Simulation summary

MoRu₄Co (R3, rhombohedral) was studied in PBEsol, where its conventional cell volume (hexagonal axes) equals 236.4 Å³, its number of formula units Z equals 3 and its volume per atom equals 13.14 Å³.
Within PBEsol, SrAl₂Te₄ (Cccm, orthorhombic) is found to have a conventional cell volume of 899.5 Å³ and a number of atoms in the cell of 28.
Ba2CaZnC4O12 (Pm) was studied in SevenNet-l3i5+D3(BJ) (machine-learned potential), where its conventional cell volume (20 atoms) equals 257.8 Å³ and its volume per atom equals 12.89 Å³.
Within PBE, macedonite (lead titanium oxide) (remark: doubtful: it relaxed to a cell whose proportions differ from the given one's by over 8%) is found to have a conventional cell volume (5 atoms) of 70.31 Å³.
Within AM05, W₂Al₂S₅O₃ (P1, triclinic) is found to have a conventional cell volume (Z = 1) of 187.3 Å³.
VTaS₄ (P2/c, monoclinic) was studied in MACE-MPA-0 (machine-learned potential), where its conventional cell volume equals 223.4 Å³ and its number of formula units Z equals 2.
Within PBEsol, Bi6O8S (R-3) is found to have a conventional cell volume (hexagonal axes) of 783.0 Å³ and a number of atoms in the cell of 45.
Hf₂TaS₃Se₃ (P3m1, trigonal) was studied in PBE+D3(BJ), where its conventional cell volume equals 196.0 Å³ and its number of atoms in the cell equals 9.